Q: What does PBEsol, for the best-conducting or the mean polarisation give for ScBC (P-6m2) (wavelength: 633, thickness: 10)?
A: The lowest plasmon energy (best-conducting or mean polarization) is 20.61 eV.

Task: estimate the r2SCAN+rVV10, for the best-conducting or the mean polarisation result for Hf3N2Cl2 (R3m).
Answer: lowest plasmon energy (best-conducting or mean polarization) 22.45 eV

Q: What does r2SCAN, for the best-conducting or the mean polarisation give for Li5Pt3Sb3 (R3m) (remark: above a zero of ε1 at 2.81 eV that is too damped to count)?
A: The lowest plasmon energy (best-conducting or mean polarization) is 15.40 eV.

Q: What does r2SCAN, for the best-conducting or the mean polarisation give for Ba2Hg2As (R-3m)?
A: The lowest plasmon energy (best-conducting or mean polarization) is 0.70 eV.

Task: estimate the r2SCAN, for the best-conducting or the mean polarisation result for GaThN (Cmcm) (wavelength: 1064, thickness: 10).
Answer: lowest plasmon energy (best-conducting or mean polarization) 1.82 eV

Task: estimate the r2SCAN, for the best-conducting or the mean polarisation result for CaCuGa (Pnma).
Answer: lowest plasmon energy (best-conducting or mean polarization) 12.65 eV

Q: What does r2SCAN, for the best-conducting or the mean polarisation give for CaNiIn2 (Cmcm)?
A: The lowest plasmon energy (best-conducting or mean polarization) is 11.94 eV.

Task: estimate the r2SCAN, for the best-conducting or the mean polarisation result for CsRu2As2 (I4/mmm).
Answer: lowest plasmon energy (best-conducting or mean polarization) 13.81 eV

Task: estimate the r2SCAN, for the best-conducting or the mean polarisation result for CaMgPd2 (Fm-3m).
Answer: lowest plasmon energy (best-conducting or mean polarization) 10.95 eV

Q: What does r2SCAN, for the best-conducting or the mean polarisation give for VCoB (Pnma)?
A: The lowest plasmon energy (best-conducting or mean polarization) is 23.74 eV.

Task: estimate the r2SCAN, for the best-conducting or the mean polarisation result for CaAuBi (F-43m).
Answer: lowest plasmon energy (best-conducting or mean polarization) 11.69 eV

Q: What does r2SCAN, for the best-conducting or the mean polarisation give for Mg3Cd (I4/mmm)?
A: The lowest plasmon energy (best-conducting or mean polarization) is 10.49 eV.

Q: What does r2SCAN+rVV10, for the best-conducting or the mean polarisation give for RbLi4Sb4 (Immm)?
A: The lowest plasmon energy (best-conducting or mean polarization) is 11.87 eV.

Task: estimate the r2SCAN, for the best-conducting or the mean polarisation result for PdAgCd2 (Fm-3m) (remark: above a zero of ε1 at 2.82 eV that is too damped to count).
Answer: lowest plasmon energy (best-conducting or mean polarization) 7.86 eV

Q: What does r2SCAN+rVV10, for the best-conducting or the mean polarisation give for Na2SnBi (P4/mmm)?
A: The lowest plasmon energy (best-conducting or mean polarization) is 3.58 eV.